Simulation summary

[PBE] B₆CoFeNi₄ (space group Cm, No. 8): volume of the conventional unit cell = 191.9 Å³, number of atoms in the cell = 24
[LDA] CuIn₂Ni (space group P2/m, No. 10): volume of the conventional unit cell (Z = 3) = 202.8 Å³
[r2SCAN] Cr₄GaNi₁₅ (space group I4/m, No. 87): volume of the conventional unit cell = 438.4 Å³, number of atoms in the cell = 40, volume per atom = 10.96 Å³
[r2SCAN] BCoW (space group Pnma, No. 62): volume of the conventional unit cell = 120.8 Å³, number of atoms in the cell = 12
[PBE] CdHgSe₄Sn (space group I-4, No. 82): volume of the conventional unit cell = 423.4 Å³, number of atoms in the cell = 14
[r2SCAN+rVV10] HfS₃Se₃Zr (space group Pm, No. 6): volume of the conventional unit cell = 176.0 Å³, number of formula units Z = 1
[PBE] K₃NbO₉Ta₂ (space group P4/mmm, No. 123): volume of the conventional unit cell (15 atoms) = 193.8 Å³
[HSE06] NaLiHgF6 (space group P312): volume of the conventional unit cell = 123.4 Å³, number of atoms in the cell = 9
[r2SCAN+U] La2Co2O5 (space group Pnma): volume of the conventional unit cell (Z = 4) = 498.2 Å³, volume per atom = 13.84 Å³
[PET-OMat-S (machine-learned potential)] As₄Cd₂GeSi (space group I-4, No. 82): volume of the conventional unit cell = 409.6 Å³, number of formula units Z = 2
[r2SCAN] MnRu3 (space group P63/mmc): volume of the conventional unit cell (Z = 2) = 107.8 Å³, volume per atom = 13.47 Å³
[PBE] As₇Ni₁₂Y₂ (space group P-6, No. 174): volume of the conventional unit cell (Z = 1) = 292.5 Å³